B2 YIr (space group Pm-3m) by r²SCAN -> shear elastic modulus 46.1 GPa, elastic modulus (E) 124 GPa, Poisson coefficient 0.35, D_calc 11.7 g/cm³, bulk modulus −V(∂P/∂V) 137 GPa, universal anisotropic index 0.43